First-principles data

WNb2Ta [F-43m, cubic]; r²SCAN (remark: metallic, and in good metals electrons carry most of the heat); bulk over shear modulus: 4.19; longitudinal sound speed: 4.64 km/s; transverse sound speed: 1.97 km/s; mean sound speed: 2.23 km/s; Debye temperature: 257 K; minimum lattice thermal conductivity: 0.71 W/(m K)
GeSe1.25S0.75 [I-42d], random alloy; HSE; computed band gap with spin-orbit coupling: 2.62 eV; computed least direct gap: 3.00 eV; computed gap bowing: 0.67 eV
BiY2O2 [I4/mmm, tetragonal]; r²SCAN; volume: 20.2 Å³/atom
Co9FeV2 [P4/mmm, tetragonal]; r²SCAN; interband ε2 (0.5 eV): 61; interband ε2 (0.75 eV): 57; interband ε2 (1 eV): 59; interband ε2 (1.25 eV): 55; interband ε2 (1.5 eV): 56; interband ε2 (2 eV): 33
B1 aluminium nitride, N-site C; r2SCAN with HSE06 band edges; unpaired electrons (charge +1): 2; unpaired electrons (charge 0): 1; unpaired electrons (charge -1): 0.00
Mo2CoRh5 [Amm2]; GGA-PBEsol; density of states within about 0.4 eV of the Fermi level: 0.830 states/eV per atom; spin polarisation near the Fermi level: 0.79 %; energy of mixing from MoCo3 and MoRh3 in the P63/mmc structure: 22.79 meV/atom
Al2GaTe3 [C2/m, monoclinic], electrons in the conduction band; HSE06 + spin-orbit coupling; Seebeck coefficient at 600 K (doping 1e+18 per cm³): -633 μV/K; Seebeck coefficient at 600 K (doping 1e+19 per cm³): -435 μV/K; Seebeck coefficient at 600 K (doping 1e+20 per cm³): -246 μV/K; Seebeck coefficient at 600 K (doping 1e+21 per cm³): -97 μV/K
potassium enneahydridorhenate (K2ReH9) [P-62m, hexagonal]; r²SCAN; bulk over shear modulus: 2.05; longitudinal sound speed: 3.19 km/s; transverse sound speed: 1.74 km/s; mean sound speed: 1.94 km/s; Debye temperature: 252 K; minimum lattice thermal conductivity: 0.71 W/(m K)
Al3Pt2NiHf3 [P-62m, hexagonal]; r²SCAN; energy of formation: -0.97 eV/atom
InMg2AgSe4 [Cm, monoclinic], Ag antisite on the Mg site, 2a site (0.23, 0, 0.58), most favorable growth conditions for the defect; r2SCAN+rVV10 with HSE06 band edges (remark: further charges may be stable); formation energy with Fermi level in mid gap: 0.34 eV
PbInIr2 [P4/mmm, tetragonal]; MACE-MPA-0 (machine-learned potential); energy of formation: 0.27 eV/atom
BiAlAu2 [R-3m, rhombohedral]; r²SCAN; volume: 21.4 Å³/atom
AlGa3Ag [Pmma, orthorhombic]; r²SCAN; states at the Fermi level per eV per atom of its element (Ag 4d): 0.051; states at the Fermi level per eV per atom of its element (Ga 4s): 0.085; states at the Fermi level per eV per atom of its element (Ga 4p): 0.28; states at the Fermi level per eV per atom of its element (Al 3p): 0.18
RuCoSi2 [P21, monoclinic]; r²SCAN (remark: the magnetic order is undecided); lead of parallel spins over the best other order: -1 meV per magnetic atom
MgMoTeO6 [P21212], interstitial H; r2SCAN+rVV10 with HSE06 band edges; transition level above valence band (+1/0): 2.78 eV; transition level below conduction band (+1/0): 1.41 eV
La3Mg7Ag2 [R-3m]; r²SCAN; states at the Fermi level per eV per atom of its element (La 5d): 1.74; states at the Fermi level per eV per atom of its element (La 4f): 0.15; states at the Fermi level per eV per atom of its element (Ag 4d): 0.035
Al4ZnRh5 [P4/mmm, tetragonal]; r²SCAN; energy of formation: -1.06 eV/atom
BeZnSe2 [Cm, monoclinic], electrons in the conduction band; r2SCAN + spin-orbit coupling; highest power factor over relaxation time (with a coefficient of at least 100 microvolt per K, 300 K): 10 ×10¹⁰ W/(m K² s)
RuTh2Se [R-3m, rhombohedral], Ru-99 Moessbauer spectrometry; r2SCAN+rVV10; isomer shift against Ru metal (Ru): 0.65 mm/s; quadrupole coupling (Ru): -0.57 mm/s; field gradient Vzz (Ru): -7.32 ×10²¹ V/m²; field gradient's asymmetry (Ru): 0.00
Au4Mg6Sr [P-6m2, hexagonal]; r²SCAN; nearest neighbours (Mg–Au): 2.74 Å; nearest neighbours (Sr–Au): 3.46 Å
MnSr2As2 [Ibam, orthorhombic]; r2SCAN+rVV10 and PBEsol+U; static permittivity: 16.4
RuNi2Sr6O12 [C2/m, monoclinic]; r2SCAN+U; bulk modulus: 121 GPa
In3Ni2La3 [C2/m, monoclinic]; r²SCAN; field gradient Vzz (Ni): 9.51 ×10²¹ V/m²; field gradient's asymmetry (Ni): 0.24; quadrupole coupling size (Ni): 37.2 MHz; highest NQR line (Ni): 18.8 MHz
MgHgTe2 [I-42d]; r2SCAN and r2SCAN+rVV10; electronic permittivity: 7.62; ionic permittivity: 5.18; refractive index: 2.76; birefringence: 0.022; reflectance below the gap: 0.219; electronic polarisability: 22.4 Å³ per formula unit
Ir6RuFe [P4/mmm, tetragonal]; r²SCAN; energy of formation: -0.08 eV/atom
CdSe [P63mc], (11-20) surface; r²SCAN; surface ionization energy: 5.99 eV; vs experimental value: CdSe (wurtzite, P63mc): surface ionisation energy = 6.62 eV (photothreshold)
Sn2Cd3SeTe4 [Imm2, orthorhombic], using the Pb3Sn2SeTe4 cell parameters; DFT-LDA; density of states within about 0.2 eV of the Fermi level: 0.241 states/eV per atom
HfSc2MgO6 [R3, rhombohedral]; r²SCAN; elastic constant (C11): 315 GPa; elastic constant (C12): 146 GPa; elastic constant (C13): 104 GPa; elastic constant (C33): 258 GPa; elastic constant (C44): 84.9 GPa; elastic constant (C14): 13.4 GPa
In4Ca9N [I4/m, tetragonal]; r²SCAN; width of hyperbolic range: 0.00 eV; mean interband ε2 from 800 to 2500 nm: 29
AlGaIrCo [F-43m, cubic]; r²SCAN; states at the Fermi level per eV per atom of its element (Co 3d): 0.33; states at the Fermi level per eV per atom of its element (Ir 5d): 0.24; states at the Fermi level per eV per atom of its element (Ga 4s): 0.012; states at the Fermi level per eV per atom of its element (Ga 4p): 0.12; states at the Fermi level per eV per atom of its element (Al 3p): 0.11
Mn2ScBC [Cmcm, orthorhombic]; r²SCAN; permittivity at 633 nm (ε1): 3.3; permittivity at 633 nm (ε2): 24
Ba2Ag3SnSb4 [P-4m2]; r2SCAN+rVV10; permittivity at 633 nm (ε1): 7.4; permittivity at 633 nm (ε2): 16